compound & space group & theory & formation energy relative to the convex hull [meV per atom] & cohesive energy (E_coh) [eV atom⁻¹] & DOS at the Fermi level [per eV per atom] & bare electronic specific heat coefficient γ [mJ/(mol K²)] & ρ [g/cm^3] \\
\hline
rhombohedral VS2 & R-3m & r²SCAN+rVV10 & 31 & 4.73 & 0.16 & 1.11 & 3.57 \\